First-principles data

Q: What does DFT-HSE06 give for Ca2SrMg in Cmmm?
A: The N(E) within ~0.4 eV of E_F is 0.867 states/eV per atom and the maximum zone-centre phonon frequency ω_max of the modelled cell is 184.3 cm⁻¹.

Task: estimate the DFT-HSE06 result for the point defect Va_Pt^{0} in HfFe4Pt in F-43m, no. 216 (cell size N_atoms = 24).
Answer: N(E) within ~0.4 eV of E_F 0.479 states/eV per atom, spin polarization near the Fermi level -28.45 % and maximum local spin moment 3.038 μB

Q: What does N12 give for Ir2ZnAl in I4/mmm, no. 139?
A: The N(E) within ~0.4 eV of E_F is 0.311 states/eV per atom.

Task: estimate the DFT-HSE06 result for Li substituting for Ga in IrGa4Al in I4/mcm (1 in 16).
Answer: N(E) within ~0.4 eV of E_F 0.271 states/eV per atom

Task: estimate the DFT-HSE06 result for PtGeNiSi3 in Pm, no. 6 (in the unit cell of PtPdNiSi3).
Answer: N(E) within ~0.4 eV of E_F 0.245 states/eV per atom

Q: What does DFT-r2SCAN give for Sc6As4TeS in C2/m, no. 12 (uniaxial [001] strain of +2%)?
A: The N(E) within ~0.4 eV of E_F is 0.353 states/eV per atom, the strain-induced change in total energy is 3.548 meV/atom and the uniaxial stress (+ tensile, − compressive) is 2.715 GPa.

Task: estimate the HSEsol result for AuAg7 in Fm-3m, no. 225.
Answer: N(E) within ~0.4 eV of E_F 0.230 states/eV per atom

Task: estimate the rVV10 result for a neutral Se-on-S antisite (site 2 of 4) in Hf3TaS4Se4 in Cm (24-atom cell).
Answer: N(E) within ~0.4 eV of E_F 0.293 states/eV per atom

Task: estimate the DFT-r2SCAN result for SnSi15 in P3m1, no. 156.
Answer: N(E) within ~0.4 eV of E_F 0.059 states/eV per atom

Q: What does DFT (LDA) give for V4CrW in P2/m, no. 10?
A: The N(E) within ~0.4 eV of E_F is 1.191 states/eV per atom.

Q: What does optPBE-vdW give for a neutral Si vacancy (site 2 of 3) in CoSi4 in P3121 (30-atom cell) (remark: doubtful: the average over energy may be far from the value at the Fermi level itself, and can even change the other way)?
A: The N(E) within ~0.4 eV of E_F is 0.280 states/eV per atom.

Task: estimate the SG4 result for TiNiGa in P-62m, no. 189.
Answer: N(E) within ~0.4 eV of E_F 0.630 states/eV per atom

Q: What does DFT-r2SCAN give for HfZrZnN in C2/m, no. 12 ((2,2) superlattice)?
A: The N(E) within ~0.4 eV of E_F is 0.392 states/eV per atom.

Q: What does MVS give for ZrTiV2O8 in P1, no. 1?
A: The N(E) within ~0.4 eV of E_F is 0.302 states/eV per atom, the spin polarization near the Fermi level is 99.53 % and the maximum local spin moment is 1.053 μB.

Task: estimate the AM05 result for Co2NiCuAl4 in Pmm2.
Answer: N(E) within ~0.4 eV of E_F 0.434 states/eV per atom

Q: What does MS-B86bl give for the point defect Sc_Ti in Ti2AlC MAX phase (1-in-16 replacement)?
A: The N(E) within ~0.4 eV of E_F is 0.391 states/eV per atom.

Task: estimate the DFT-r2SCAN result for the point defect In_Ti in MAX-phase Ti2GaN (25% In-doped).
Answer: N(E) within ~0.4 eV of E_F 0.390 states/eV per atom

Task: estimate the DFT-HSE06 result for barium disilicide (BaSi2) in P6/mmm, no. 191.
Answer: N(E) within ~0.4 eV of E_F 0.442 states/eV per atom

Q: What does DFT-PBEsol give for La2Pd4CuGa3 in P-4m2?
A: The N(E) within ~0.4 eV of E_F is 0.647 states/eV per atom.

Q: What does DFT-HSE06 give for SrPd2GaSi in P4/nmm, no. 129?
A: The N(E) within ~0.4 eV of E_F is 0.469 states/eV per atom.

Q: What does DFT-r2SCAN give for NbSi7C3Ge5 in R3m, no. 160?
A: The N(E) within ~0.4 eV of E_F is 0.204 states/eV per atom.

Task: estimate the BEEF-vdW result for the point defect Va_Cu^{0} in CuGa4Al in I4/mcm, no. 140 (cell size N_atoms = 24).
Answer: N(E) within ~0.4 eV of E_F 0.334 states/eV per atom

Task: estimate the DFT-HSE06 result for the point defect O_i^{0} in IrCo6Ni in P-6m2, no. 187 (cell size N_atoms = 24) (remark: doubtful: the run may have ended in a false, metastable or unconverged electronic or spin state).
Answer: N(E) within ~0.4 eV of E_F 0.289 states/eV per atom, spin polarization near the Fermi level -32.66 %, net magnetic moment of the simulation cell (spin only) 39.58 μB and maximum local spin moment 2.126 μB

Task: estimate the DFT-r2SCAN result for H substituting for O (next to 2 Cu) in Sr2CuO3 in Immm (16.7% H).
Answer: N(E) within ~0.4 eV of E_F 0.174 states/eV per atom

Q: What does rev-vdW-DF2 give for Cr2NiPt5 in I4/mmm?
A: The N(E) within ~0.4 eV of E_F is 1.190 states/eV per atom, the spin polarization near the Fermi level is 59.26 % and the maximum local spin moment is 2.691 μB.

Task: estimate the DFT-r2SCAN result for Zr2TeSe in Pmc21, no. 26 ((1,1) superlattice).
Answer: N(E) within ~0.4 eV of E_F 0.392 states/eV per atom

Task: estimate the DFT-PBEsol result for the point defect Ca_Ni in LaNiO3 in R-3c, no. 167 (1-in-8 replacement).
Answer: N(E) within ~0.4 eV of E_F 0.359 states/eV per atom, net magnetic moment of the simulation cell (spin only) 0.000 μB and maximum local spin moment 0.000 μB

Q: What does DFT-PBEsol give for Ga2In2B2AsSb5 in Pmm2, no. 25?
A: The N(E) within ~0.4 eV of E_F is 0.071 states/eV per atom.

Q: What does HSE03 give for Ca3MgAg2 in P4/mmm?
A: The N(E) within ~0.4 eV of E_F is 0.649 states/eV per atom.

Task: estimate the MS-PBEl result for Ta5Al in Cmmm, no. 65.
Answer: N(E) within ~0.4 eV of E_F 0.928 states/eV per atom

Task: estimate the DFT-r2SCAN result for Y6Zn2AlIn3 in I4mm, no. 107.
Answer: N(E) within ~0.4 eV of E_F 0.531 states/eV per atom, maximum zone-centre phonon frequency ω_max of the modelled cell 230.3 cm⁻¹ and mixing enthalpy with respect to P4/mmm Y3ZnAl2 and P4/mmm Y3ZnIn2 5.655 meV/atom

Task: estimate the HISS result for the point defect Ni_Ir in Hf2MnIr in P4/mmm, no. 123 (1-in-8 replacement).
Answer: N(E) within ~0.4 eV of E_F 0.184 states/eV per atom